First-principles data

HSE06 hybrid DFT gives Br on Se's site in Tl3BSe3 (space group P21/m) (site 4f at 0.25 0.58 0.17) a transition level ε(+/0) measured from the VBM of 1.23 eV and a transition level ε(+/0) measured down from the CBM of 0.00 eV.
DD-RSH-CAM predicts that Pm on Cd's site in AgCuCdSiSe4 (space group I-4) (remark: 4f levels left out) has a transition level ε(+/0) measured from the VBM of 1.84 eV and a transition level ε(+/0) measured down from the CBM of 0.01 eV.
r2SCAN with HSE06 band edges gives $\mathrm{Li_{Ca}}$ in Ca$_2$VO$_4$Cl (space group Pbcm) (site 4d at 0.36 0.53 0.25) (remark: further charges may be stable) a transition level ε(0/-) measured from the VBM of 1.55 eV and a transition level ε(0/-) measured down from the CBM of 3.38 eV.
r2SCAN with HSE06 band edges gives O on Cl's site in ErBi2O4Cl (space group P4/mmm) (remark: 4f levels left out) a transition level ε(+/0) measured from the VBM of 0.87 eV, a transition level ε(+/0) measured down from the CBM of 1.58 eV, a transition level ε(0/-) measured from the VBM of 0.96 eV and a transition level ε(0/-) measured down from the CBM of 1.49 eV.
r2SCAN with HSE06 band edges predicts that Li on Zn's site in MgZn7Se8 (space group F-43m) (site 4b at 0.5 0.5 0.5) has a transition level ε(0/-) measured from the VBM of 0.13 eV and a transition level ε(0/-) measured down from the CBM of 2.36 eV.
HSE06 hybrid DFT predicts that $\mathrm{H_{i}}$ in amorphous SrTiO$_3$ (mean over sites) (remark: this method failed its lab check; a learned potential made the glass; the carrier often lies away from the defect) has a transition level ε(+/0) measured from the VBM of 3.83 eV, a transition level ε(+/0) measured down from the CBM of 0.97 eV, a transition level ε(0/-) measured from the VBM of 3.89 eV and a transition level ε(0/-) measured down from the CBM of 0.91 eV.
HSE06 hybrid DFT gives $\mathrm{V_{O}}$–$\mathrm{V_{Hf}}$ in hafnon (hafnium silicate) a transition level ε(0/2-) measured from the VBM of 1.72 eV, a transition level ε(0/2-) measured down from the CBM of 5.52 eV, a transition level ε(2-/3-) measured from the VBM of 4.77 eV and a transition level ε(2-/3-) measured down from the CBM of 2.47 eV.
HSE06 hybrid DFT predicts that N on Ga's site in CuAu-ordered GaAlN2 (space group P-4m2) has a transition level ε(2+/+) measured from the VBM of 1.11 eV, a transition level ε(2+/+) measured down from the CBM of 3.05 eV, a transition level ε(+/0) measured from the VBM of 2.07 eV, a transition level ε(+/0) measured down from the CBM of 2.09 eV, a transition level ε(0/-) measured from the VBM of 2.51 eV and a transition level ε(0/-) measured down from the CBM of 1.66 eV.
HSE06 hybrid DFT predicts that $\mathrm{W_{Nb}}$ in silver copper niobium selenide AgCu$_2$NbSe$_4$ (space group P$\bar{4}$2m) has a transition level ε(+/0) measured from the VBM of 1.19 eV and a transition level ε(+/0) measured down from the CBM of 0.83 eV.
DD-RSH-CAM predicts that $\mathrm{Li_{Zn}}$ in zincblende zinc sulphide (space group F$\bar{4}$3m) (remark: further charges may be stable) has a transition level ε(+/-) measured from the VBM of 0.63 eV and a transition level ε(+/-) measured down from the CBM of 3.45 eV.
r2SCAN+rVV10 with HSE06 band edges gives $\mathrm{Pr_{i}}$ in PrOBr (praseodymium oxybromide) (space group P4/nmm) (remark: 4f levels left out) a transition level ε(0/-) measured from the VBM of 4.76 eV, a transition level ε(0/-) measured down from the CBM of 0.77 eV, a transition level ε(-/2-) measured from the VBM of 5.34 eV and a transition level ε(-/2-) measured down from the CBM of 0.19 eV.
r2SCAN with HSE06 band edges gives Be on B's site in PKU-5 (Al4B6O15) (site 9b at 0.18 0.04 0.31) (remark: further charges may be stable) a transition level ε(0/-) measured from the VBM of 2.47 eV and a transition level ε(0/-) measured down from the CBM of 5.29 eV.